Simulation summary

crystal  space group  theory  net magnetic moment [μB per formula unit]
silver thioaluminate (AgAlS2)  P3m1, No. 156  r2SCANh  0.00